Simulation summary

Y-site Zr in K₅Y₂Si₄O₁₃F (P2₁/m, #11) (on the 2e position, fractional coordinates 0.83, 0.25, 0.61) was studied in r2SCAN with HSE06 band edges (remark: further charges may be stable), where its number of unpaired electrons in the +1 charge state equals 0.00 and its number of unpaired electrons in the 0 charge state equals 1.

Within r2SCAN with HSE06 band edges, O-site H in alpha-aluminum oxide (R3̄c, #167) (remark: further charges may be stable) is found to have a number of unpaired electrons in the +1 charge state of 0.00, a number of unpaired electrons in the 0 charge state of 1 and a number of unpaired electrons in the -1 charge state of 0.00.

Within r2SCAN with HSE06 band edges, Y-site Zr in yttrium oxyfluoride (P2₁/c, #14) is found to have a number of unpaired electrons in the +1 charge state of 0.00, a number of unpaired electrons in the 0 charge state of 1, a number of unpaired electrons in the -1 charge state of 0.00, a number of unpaired electrons in the -2 charge state of 1 and a number of unpaired electrons in the -3 charge state of 0.00.

Within r2SCAN with HSE06 band edges, Y-site Ce in yttrium molybdate (Pba2, #32) (Wyckoff position 4c at (0.01, 0.19, 0)) is found to have a number of unpaired electrons in the +1 charge state of 0.00 and a number of unpaired electrons in the 0 charge state of 1.

An In vacancy in InAl₂P₃ (Cc, #9) was studied in r2SCAN with HSE06 band edges (remark: further charges may be stable), where its number of unpaired electrons in the +1 charge state equals 0.00, its number of unpaired electrons in the -2 charge state equals 1 and its number of unpaired electrons in the -3 charge state equals 0.00.

Interstitial Ca in CaZr(SO4)3 (R3c) was studied in r2SCAN with HSE06 band edges (remark: further charges may be stable), where its number of unpaired electrons in the +2 charge state equals 0.00 and its number of unpaired electrons in the +1 charge state equals 1.

Cu on Mg's site in Cu2MgTiS4 (I-42m) was studied in r2SCAN with HSE06 band edges (remark: further charges may be stable), where its number of unpaired electrons in the 0 charge state equals 1 and its number of unpaired electrons in the -1 charge state equals 0.00.

Within r2SCAN with HSE06 band edges, Se on the Zn site in ordered ZnSe₀.₈S₀.₂ (R3m, #160) (site 3a: 0 0 0.6) is found to have a number of unpaired electrons in the +2 charge state of 0.00, a number of unpaired electrons in the +1 charge state of 1, a number of unpaired electrons in the 0 charge state of 0.00 and a number of unpaired electrons in the -2 charge state of 0.00.

An As vacancy in MgSiAsP (I2₁2₁2₁, #24) was studied in r2SCAN with HSE06 band edges, where its number of unpaired electrons in the +3 charge state equals 0.00, its number of unpaired electrons in the +2 charge state equals 1, its number of unpaired electrons in the +1 charge state equals 0.00, its number of unpaired electrons in the 0 charge state equals 1 and its number of unpaired electrons in the -1 charge state equals 0.00.

Within r2SCAN with HSE06 band edges, Cu-site Mn in AgCuHgSiS₄ (I4̄, #82) (remark: further charges may be stable) is found to have a number of unpaired electrons in the +1 charge state of 5.

Within r2SCAN with HSE06 band edges, O-site F in orthorhombic lanthanum tantalate (site 4a: 0 0.34 0.78) (remark: further charges may be stable; The perfect crystal gains by a distortion that a defect or a carrier set off in another calculation, so it is probably unstable at 0 K, and these numbers are for the undistorted form) is found to have a number of unpaired electrons in the +1 charge state of 0.00 and a number of unpaired electrons in the 0 charge state of 1.

Y-site Mg in YScO₂Se (P2₁/m, #11) was studied in r2SCAN with HSE06 band edges (remark: further charges may be stable), where its number of unpaired electrons in the 0 charge state equals 1 and its number of unpaired electrons in the -1 charge state equals 0.00.

Within r2SCAN with HSE06 band edges, a vanadium vacancy in tetragonal scheelite BVO is found to have a number of unpaired electrons in the +3 charge state of 0.00, a number of unpaired electrons in the +2 charge state of 1, a number of unpaired electrons in the -1 charge state of 2 and a number of unpaired electrons in the -5 charge state of 0.00.

Within r2SCAN with HSE06 band edges, N on O's site in orthorhombic SrSnO3 (Pnma) (site 8d at 0.22 0.54 0.72) is found to have a number of unpaired electrons in the +1 charge state of 2, a number of unpaired electrons in the 0 charge state of 1 and a number of unpaired electrons in the -1 charge state of 0.00.

Zn-site Li in brannerite-type zinc metavanadate was studied in r2SCAN with HSE06 band edges, where its number of unpaired electrons in the +3 charge state equals 0.00, its number of unpaired electrons in the +2 charge state equals 1, its number of unpaired electrons in the +1 charge state equals 0.00 and its number of unpaired electrons in the -1 charge state equals 0.00.

Within r2SCAN with HSE06 band edges, a W vacancy in YWN₃ (C2/c, #15) (remark: further charges may be stable) is found to have a number of unpaired electrons in the +3 charge state of 1, a number of unpaired electrons in the +2 charge state of 0.00, a number of unpaired electrons in the 0 charge state of 0.00, a number of unpaired electrons in the -1 charge state of 1, a number of unpaired electrons in the -2 charge state of 2 and a number of unpaired electrons in the -3 charge state of 1.

A Ca vacancy in CaAl₂SiO₆ (Cc, #9) was studied in r2SCAN with HSE06 band edges, where its number of unpaired electrons in the -1 charge state equals 1 and its number of unpaired electrons in the -2 charge state equals 0.00.

Within r2SCAN+rVV10 with HSE06 band edges, an O vacancy in palladium(II) nitrate (P2₁/c, #14) (on the 4e position, fractional coordinates 0.33, 0.19, 0.96) is found to have a number of unpaired electrons in the 0 charge state of 0.00 and a number of unpaired electrons in the -1 charge state of 1.

Within r2SCAN+rVV10 with HSE06 band edges, C on As's site in CaAl2Si2-type BaMg2As2 (P-3m1) is found to have a number of unpaired electrons in the 0 charge state of 1 and a number of unpaired electrons in the -1 charge state of 0.00.

A H interstitial defect in ScGeSbO₆ (P4₂nm, #102) was studied in r2SCAN with HSE06 band edges (remark: further charges may be stable), where its number of unpaired electrons in the +1 charge state equals 0.00 and its number of unpaired electrons in the 0 charge state equals 1.

Y-site Mg in YPSe₃S (P1̄, #2) was studied in r2SCAN+rVV10 with HSE06 band edges (remark: further charges may be stable), where its number of unpaired electrons in the 0 charge state equals 1 and its number of unpaired electrons in the -1 charge state equals 0.00.

Mg-site Al in LiMg₂RuH₇ (P6₃/mmc, #194) was studied in r2SCAN with HSE06 band edges, where its number of unpaired electrons in the +1 charge state equals 0.00 and its number of unpaired electrons in the 0 charge state equals 1.

Within r2SCAN with HSE06 band edges, Mg on the Sn site in magnesium tin nitride (I4̄2d, #122) (remark: further charges may be stable) is found to have a number of unpaired electrons in the -1 charge state of 1 and a number of unpaired electrons in the -2 charge state of 0.00.

A P vacancy in Be₂Ge₂AsP₃ (C2, #5) (at (0, 0.78, 0.5) on the 2b Wyckoff position) was studied in r2SCAN with HSE06 band edges, where its number of unpaired electrons in the +1 charge state equals 0.00, its number of unpaired electrons in the 0 charge state equals 1 and its number of unpaired electrons in the -1 charge state equals 0.00.